1T-HfS2 in P-3m1, no. 164 was studied in HSE06+D3, where its cell volume (3 atoms) equals 63.72 Å³ and its volume per atom equals 21.24 Å³.

InGa4PSb4 in R3m was studied in PET-OMat-S (machine-learned potential), where its cell volume V (hexagonal axes, 30 atoms) equals 883.3 Å³.

Within SevenNet-0+D3(BJ) (machine-learned potential), AgBF4 in Cmcm, no. 63 is found to have a unit cell volume of 329.3 Å³, a number of atoms in the cell of 24 and a volume per atom of 13.72 Å³.

HfTiMoCu in P4mm was studied in DFT-PBEsol, where its unit-cell volume equals 63.69 Å³ and its number of formula units Z equals 1.

Within DFT-PBE, Co2Ge in Pnma is found to have a unit cell volume of 139.1 Å³, a number of atoms in the cell of 12 and a volume per atom of 11.59 Å³.

Within DFT-PBEsol, Mn2Ni4PbGa in R-3m, no. 166 is found to have a conventional cell volume (hexagonal axes) of 309.1 Å³ and a number of atoms in the cell of 24.

Within DFT (r2SCAN), CaPb3 in Pm-3m, no. 221 is found to have a volume of the conventional unit cell of 119.1 Å³, a number of formula units Z of 1 and a volume per atom of 29.77 Å³.

Within DFT (r2SCAN), lakargiite (CaZrO3) is found to have a unit cell volume of 257.8 Å³ and a number of atoms in the cell of 20.

Ti2Ni2GaSb in I-42d, no. 122 was studied in DFT (r2SCAN), where its conventional cell volume (Z = 4) equals 385.9 Å³.

Within PET-OMAD-S (machine-learned potential), Hf3Zr3Al6C10 in P3m1, no. 156 is found to have a unit cell volume of 261.3 Å³ and a number of formula units Z of 1.

Within DFT (r2SCAN), Cu3Zn in Pmmn is found to have a volume of the unit cell (Z = 2) of 95.12 Å³.

Within r²SCAN+D3(BJ), MgY2ScN in P4/mmm, no. 123 is found to have a cell volume of 106.4 Å³ and a number of atoms in the cell of 5.

cubic perovskite KBiO3 was studied in DFT (r2SCAN), where its unit cell volume (5 atoms) equals 73.85 Å³.

Within DFT (r2SCAN), MgAg2In in Fm-3m, no. 225 is found to have a unit cell volume (16 atoms) of 299.5 Å³ and a volume per atom of 18.72 Å³.

CuAlSTe in Cc, no. 9 was studied in hybrid DFT (HSE06), where its conventional cell volume equals 364.2 Å³ and its number of formula units Z equals 4.

Within r²SCAN+rVV10, Li2MgSiSe4 in P21/c, no. 14 is found to have a cell volume of 770.9 Å³ and a number of atoms in the cell of 32.

Li3Mg2 in C2/m was studied in MACE-MPA-0 (machine-learned potential), where its volume of the conventional unit cell (Z = 2) equals 207.9 Å³ and its volume per atom equals 20.79 Å³.

Pt2Al3 in P-3m1, no. 164 was studied in EAM (force field), where its unit-cell volume (Z = 1) equals 82.01 Å³ and its volume per atom equals 16.40 Å³.

Within hybrid DFT (HSE06), BeAl2SnAs4 in I-42m is found to have a volume of the unit cell (Z = 2) of 360.5 Å³ and a volume per atom of 22.53 Å³.

Within PET-OMAD-S (machine-learned potential), TiSiC2 in Pmn21, no. 31 is found to have a unit cell volume of 92.86 Å³ and a number of formula units Z of 2.

CrB-type VB in Cmcm, no. 63 was studied in DFT (r2SCAN), where its unit cell volume (Z = 4) equals 71.76 Å³.

Within DFT-PBE, Dy5Tl3 in P63/mcm, no. 193 is found to have a cell volume (Z = 2) of 469.4 Å³.

Within hybrid DFT (HSE06), Li2Ga3AlIn2 in Immm, no. 71 is found to have a volume of the unit cell of 301.6 Å³ and a number of atoms in the cell of 16.

Within DFT (r2SCAN), orthorhombic perovskite SrTcO3 in Pnma, no. 62 is found to have a unit cell volume of 247.4 Å³ and a number of atoms in the cell of 20.